DFT results

According to r2SCAN+rVV10, rhombohedral Cl3I3KTa in R3m, No. 160 has a main component V_zz of the EFG tensor at K of 0.27 ×10²¹ V/m², a (V_xx − V_yy)/V_zz at the K site of 0.00, a magnitude of C_Q(K) of 0.397 MHz, a highest NQR transition frequency for K of 0.198 MHz, a main component V_zz of the EFG tensor at Ta of 0.008 ×10²¹ V/m² and a (V_xx − V_yy)/V_zz at the Ta site of 0.00.
At the r²SCAN level, monoclinic La-Pd-Ga compound La2PdGa2 in C2/m, No. 12 shows an interband imaginary permittivity ε″ at 3 eV of 8.5 and an interband imaginary permittivity ε″ at 5 eV of 7.6.
At the GGA-PBEsol level, orthorhombic GeSn3Ta4 in Cmmm, No. 65 (remark: without LO-TO splitting) shows a highest phonon wavenumber at q = 0 (without LO–TO splitting) of 208 1/cm.
At the r2SCAN+U level, rhombohedral B2NiO6Pt in R-3, No. 148 (T/K = 300) shows a κ_L along a in a single 100 nm grain of 17 W/m-K, a lattice contribution to the thermal conductivity along b within one grain of size 100 nm of 17 W/m-K and a lattice thermal conductivity along the c axis within a single 100 nm grain of 9.7 W/m-K.
At the PET-OMAD-S (machine-learned potential) level, tetragonal Pd-Cu-Al compound PdCuAl2 in P4/mmm, No. 123 shows a frequency of the lowest Γ-point optical mode (negative values denote imaginary frequencies) of 82.43 1/cm.
At the HSE06 level, O on Se's site next to interstitial H in 2H-WSe2 in P63/mmc shows a net spin magnetic moment m_s at defect charge +1 of 0 μB, a net spin magnetic moment m_s at defect charge 0 of 1 μB and a net spin magnetic moment m_s at defect charge -1 of 0 μB.
According to r²SCAN, Ca4Rh7Sn6 in Im-3m has a main component V_zz of the EFG tensor at Ca of 4.09 ×10²¹ V/m², a (V_xx − V_yy)/V_zz at the Ca site of 0.00, a magnitude of C_Q(Ca) of 4.04 MHz, a highest NQR transition frequency for Ca of 0.865 MHz, a main component V_zz of the EFG tensor at Sn of 4.44 ×10²¹ V/m² and a (V_xx − V_yy)/V_zz at the Sn site of 0.00.
At the r2SCAN+rVV10 level, monoclinic Ba-Ni-Cu compound BaNiCu in P21/m, No. 11 shows a stiffness coefficient c46 of -0.7 GPa.
According to r²SCAN, Ti4V2In5 in P2/m has an atomic volume of 18.9 A^3/atom.
According to r2SCAN+rVV10, the (021) surface of PrYbSe3 in Cmcm (ending in half a plane of Yb over Se) has a surface energy γ of 0.89 J m⁻².
At the r²SCAN level, tetragonal Sc-Ir-Al compound Sc4Ir3Al16 in P4/mmm, No. 123 shows a mean Sc Bader volume of 12.0 Å3, a mean Ir Bader volume of 39.9 Å3 and a mean Al Bader volume of 14.2 Å3.
At the r²SCAN level, monoclinic La3Ga4Si2 (lanthanum gallium silicide) in C2/m, No. 12 shows a number of electrons in occupied 5d states per La atom of 2.2, an E_F-referenced center of mass of the occupied La 5d partial DOS of -1.97 eV, a number of electrons in occupied 4f states per La atom of 0.1, an E_F-referenced center of mass of the occupied La 4f partial DOS of -1.82 eV, a number of electrons in occupied 4s states per Ga atom of 1.0 and an E_F-referenced center of mass of the occupied Ga 4s partial DOS of -7.27 eV.